First-principles data

When the junction between NaNbxSb1−xO3 (x = 0.75) and KxAg1−xNbO3 (x = 0.5), coherently strained to (001)-oriented K0.5Ag0.5NbO3 is calculated with a dielectric-dependent hybrid with spin–orbit coupling (remark: this method failed a lab check: barrier for electrons), the electron barrier from NaNb0.75Sb0.25O3 into K0.5Ag0.5NbO3 is -0.278 eV.
We ran a dielectric-dependent hybrid with spin–orbit coupling on SrTiO3/K0.5Na0.5Ta0.5Nb0.5O3 on K0.5Na0.5Ta0.5Nb0.5O3(001) (remark: this method failed a lab check: barrier for electrons) and found that its electron barrier from SrTiO3 into K0.5Na0.5Ta0.5Nb0.5O3 is -0.305 eV.
When the junction between AlxGa1−xAs (x = 0.0625) and AlxGa1−xAs (x = 0.5), coherently strained to (001)-oriented GaAs is calculated with HSE06 with spin–orbit coupling, the electron barrier from Al0.0625Ga0.9375As into Al0.5Ga0.5As is 0.330 eV, the hole barrier from Al0.0625Ga0.9375As into Al0.5Ga0.5As is 0.253 eV, the calculated bandgap of Al0.0625Ga0.9375As is 1.37 eV and the calculated bandgap of Al0.5Ga0.5As is 1.96 eV.
We ran HSE06 with spin–orbit coupling on the junction between Si1−xGex (x = 0.65625) and Si1−xGex (x = 0.15625), coherently strained to (110)-oriented Si and found that its electron barrier from Si0.34375Ge0.65625 into Si0.84375Ge0.15625 is -0.0886 eV, its hole barrier from Si0.34375Ge0.65625 into Si0.84375Ge0.15625 is 0.541 eV, its calculated bandgap of Si0.34375Ge0.65625 is 0.541 eV and its calculated bandgap of Si0.84375Ge0.15625 is 0.993 eV.
When Hg0.5Mg0.5Te/CdS0.1875Te0.8125 on CdS0.1875Te0.8125(001) is calculated with HSE06 with spin–orbit coupling, the electron barrier from Hg0.5Mg0.5Te into CdS0.1875Te0.8125 is -0.0520 eV, the hole barrier from Hg0.5Mg0.5Te into CdS0.1875Te0.8125 is 0.0612 eV, the calculated bandgap of Hg0.5Mg0.5Te is 1.18 eV and the calculated bandgap of CdS0.1875Te0.8125 is 1.19 eV.
We ran HSE06 with spin–orbit coupling on the junction between InxGa1−xAs (x = 0.75) and InP, coherently strained to (001)-oriented InP and found that its electron barrier from In0.75Ga0.25As into InP is 0.428 eV, its hole barrier from In0.75Ga0.25As into InP is 0.508 eV, its calculated bandgap of In0.75Ga0.25As is 0.448 eV and its calculated bandgap of InP is 1.384 eV.
We ran HSE06 with spin–orbit coupling on the junction between InxGa1−xAs (x = 0.6875) and AlAs1−xSbx (x = 0.625), coherently strained to (001)-oriented In0.625Al0.375As and found that its electron barrier from In0.6875Ga0.3125As into AlAs0.375Sb0.625 is 1.09 eV, its hole barrier from In0.6875Ga0.3125As into AlAs0.375Sb0.625 is -0.0723 eV, its calculated bandgap of In0.6875Ga0.3125As is 0.464 eV and its calculated bandgap of AlAs0.375Sb0.625 is 1.48 eV.
We ran HSE06 with spin–orbit coupling on the junction between InAs1−xPx (x = 0.75) and GaAs1−xSbx (x = 0.5625), coherently strained to (001)-oriented InAs0.25P0.75 and found that its electron barrier from InAs0.25P0.75 into GaAs0.4375Sb0.5625 is 0.251 eV, its hole barrier from InAs0.25P0.75 into GaAs0.4375Sb0.5625 is -0.710 eV, its calculated bandgap of InAs0.25P0.75 is 1.081 eV and its calculated bandgap of GaAs0.4375Sb0.5625 is 0.623 eV.
When the junction between In0.125Al0.875As0.5625P0.4375 and InxAl1−xP (x = 0.625), coherently strained to (001)-oriented GaAs is calculated with HSE06 with spin–orbit coupling, the electron barrier from In0.125Al0.875As0.5625P0.4375 into In0.625Al0.375P is 0.218 eV, the hole barrier from In0.125Al0.875As0.5625P0.4375 into In0.625Al0.375P is 0.001 eV, the calculated bandgap of In0.125Al0.875As0.5625P0.4375 is 1.967 eV and the calculated bandgap of In0.625Al0.375P is 2.185 eV.
When the junction between GaP1−xSbx (x = 0.0625) and ZnxMg1−xS (x = 0.875), coherently strained to (110)-oriented GaP0.9375Sb0.0625 is calculated with HSE06 with spin–orbit coupling (remark: this method failed a lab check: barrier for electrons), the electron barrier from GaP0.9375Sb0.0625 into Zn0.875Mg0.125S is -0.0534 eV.
We ran HSE06 with spin–orbit coupling on the junction between In0.5625Al0.3125Ga0.125As and InxAl1−xAs (x = 0.6875), coherently strained to (110)-oriented In0.6875Al0.3125As and found that its electron barrier from In0.5625Al0.3125Ga0.125As into In0.6875Al0.3125As is 0.037 eV, its hole barrier from In0.5625Al0.3125Ga0.125As into In0.6875Al0.3125As is 0.016 eV, its calculated bandgap of In0.5625Al0.3125Ga0.125As is 0.926 eV and its calculated bandgap of In0.6875Al0.3125As is 0.979 eV.
We ran HSE06 with spin–orbit coupling on Al0.125Ga0.875As0.625Sb0.375/In0.5625Ga0.4375As0.8125Sb0.1875 on InP(001) and found that its electron barrier from Al0.125Ga0.875As0.625Sb0.375 into In0.5625Ga0.4375As0.8125Sb0.1875 is -0.443 eV, its hole barrier from Al0.125Ga0.875As0.625Sb0.375 into In0.5625Ga0.4375As0.8125Sb0.1875 is 0.0421 eV, its calculated bandgap of Al0.125Ga0.875As0.625Sb0.375 is 0.809 eV and its calculated bandgap of In0.5625Ga0.4375As0.8125Sb0.1875 is 0.407 eV.